Calculated properties

When SrZrGe2O7 [C2] (at T = 300 K) is calculated with r²SCAN, the median phonon mean free path for heat conduction is 6.5 nm, the median heat-carrier speed is 2.6 km/s and the τ_median of heat-conducting phonons is 2.5 ps. We ran r²SCAN on Mg3MoN4 [Pmn21] (at T = 300 K) and found that its median phonon mean free path for heat conduction is 150 nm, its median heat-carrier speed is 4.0 km/s and its τ_median of heat-conducting phonons is 33 ps. When Zn2P2Se6 [R-3] (at T = 300 K) is calculated with r²SCAN+rVV10, the median phonon mean free path for heat conduction is 18 nm, the median heat-carrier speed is 2.1 km/s and the τ_median of heat-conducting phonons is 8.3 ps. When CoAlO3 [R-3] (at T = 600 K) is calculated with r²SCAN+U, the median phonon mean free path for heat conduction is 26 nm, the median heat-carrier speed is 5.2 km/s and the τ_median of heat-conducting phonons is 4.5 ps. We ran r²SCAN on Bi2Al4O9 [Pbam] (at T = 600 K) and found that its median phonon mean free path for heat conduction is 40 nm, its median heat-carrier speed is 2.8 km/s and its τ_median of heat-conducting phonons is 13 ps. We ran r²SCAN+U on CoHfF6 [R-3] (at T = 300 K) and found that its median phonon mean free path for heat conduction is 9.2 nm, its median heat-carrier speed is 2.3 km/s and its τ_median of heat-conducting phonons is 4.0 ps. When As2Te3O11 [P-1] (at T = 300 K) is calculated with r²SCAN+rVV10, the median phonon mean free path for heat conduction is 28 nm, the median heat-carrier speed is 2.2 km/s and the τ_median of heat-conducting phonons is 13 ps. We ran r²SCAN+rVV10 on Ba2Cu2ThSe5 [C2/m] (at 300 K) and found that its median phonon mean free path for heat conduction is 28 nm, its median heat-carrier speed is 1.8 km/s and its τ_median of heat-conducting phonons is 14 ps. When Zr2Ni2InBi [I-42d] (at T = 300 K) is calculated with r²SCAN, the median phonon mean free path for heat conduction is 65 nm, the median heat-carrier speed is 2.6 km/s and the τ_median of heat-conducting phonons is 23 ps. We ran r²SCAN on RhSbS3 [Pnma] (at 600 K) and found that its median phonon mean free path for heat conduction is 9.4 nm, its median heat-carrier speed is 2.2 km/s and its τ_median of heat-conducting phonons is 5.8 ps. When ordered Ba0.5Sr0.5S [R-3m] (at T = 600 K) is calculated with r²SCAN+rVV10, the median phonon mean free path for heat conduction is 20 nm, the median heat-carrier speed is 2.2 km/s and the τ_median of heat-conducting phonons is 9.1 ps. When Sr2Hf3S8 [C2/m] (at T = 600 K) is calculated with r²SCAN+rVV10, the median phonon mean free path for heat conduction is 28 nm, the median heat-carrier speed is 2.2 km/s and the τ_median of heat-conducting phonons is 12 ps. We ran r²SCAN on AgRhGeS4 [Imma] (at T = 600 K) and found that its median phonon mean free path for heat conduction is 33 nm, its median heat-carrier speed is 2.5 km/s and its τ_median of heat-conducting phonons is 11 ps. When Sr2Bi2O5 [Pnma] (at T = 600 K) is calculated with r²SCAN, the median phonon mean free path for heat conduction is 20 nm, the median heat-carrier speed is 1.8 km/s and the τ_median of heat-conducting phonons is 10 ps. When SrAl2Te4 [P4/nbm] (at 300 K) is calculated with r²SCAN+rVV10, the median phonon mean free path for heat conduction is 24 nm, the median heat-carrier speed is 1.8 km/s and the τ_median of heat-conducting phonons is 14 ps. We ran r²SCAN+rVV10 on Sr2MgAs2 [Cmc21] (at T = 300 K) and found that its median phonon mean free path for heat conduction is 31 nm, its median heat-carrier speed is 2.2 km/s and its τ_median of heat-conducting phonons is 12 ps. When AlVSbO6 [P42nm] (at T = 300 K) is calculated with r²SCAN+U, the median phonon mean free path for heat conduction is 82 nm, the median heat-carrier speed is 4.5 km/s and the τ_median of heat-conducting phonons is 19 ps. When Zn2VO4 [C2/m] (at T = 300 K) is calculated with r²SCAN+U, the median phonon mean free path for heat conduction is 4.5 nm, the median heat-carrier speed is 3.0 km/s and the τ_median of heat-conducting phonons is 1.6 ps. When Ba2TmInSe5 [Cmc21] (at T = 600 K) is calculated with r²SCAN+rVV10, the median phonon mean free path for heat conduction is 11 nm, the median heat-carrier speed is 1.6 km/s and the τ_median of heat-conducting phonons is 6.4 ps. When SrVO3 [P-1] (at T = 300 K) is calculated with r²SCAN+U, the median phonon mean free path for heat conduction is 8.3 nm, the median heat-carrier speed is 2.6 km/s and the τ_median of heat-conducting phonons is 3.0 ps. When BiRuO4 [C2/c] (at T = 600 K) is calculated with r²SCAN, the median phonon mean free path for heat conduction is 5.4 nm, the median heat-carrier speed is 2.1 km/s and the τ_median of heat-conducting phonons is 3.6 ps. When DyTiO3Cl [C2/m] (at T = 300 K) is calculated with r²SCAN, the median phonon mean free path for heat conduction is 20 nm, the median heat-carrier speed is 2.6 km/s and the τ_median of heat-conducting phonons is 7.3 ps. We ran r²SCAN+rVV10 on Ba3Te2Se [P-3m1] (at T = 300 K) and found that its median phonon mean free path for heat conduction is 28 nm, its median heat-carrier speed is 1.6 km/s and its τ_median of heat-conducting phonons is 15 ps. We ran r²SCAN on TlAs2O6 [P-31m] (at T = 600 K) and found that its median phonon mean free path for heat conduction is 5.6 nm, its median heat-carrier speed is 2.4 km/s and its τ_median of heat-conducting phonons is 1.6 ps.